{"compound": "CuBSeS", "space_group": "P-4, No. 81", "method": "SCAN", "CBM effective mass [m_0]": 0.48}
{"compound": "Y-Sc-Zn compound YScZn2", "space_group": "Fm-3m, No. 225", "method": "r²SCAN", "Y 4d orbital occupancy per atom": 2.8, "centre of gravity of the occupied Y 4d states with respect to the Fermi energy [eV]": -1.85, "Sc 3d orbital occupancy per atom": 1.9, "centre of gravity of the occupied Sc 3d states with respect to the Fermi energy [eV]": -1.45, "Zn 3d orbital occupancy per atom": 9.9, "centre of gravity of the occupied Zn 3d states with respect to the Fermi energy [eV]": -7.21}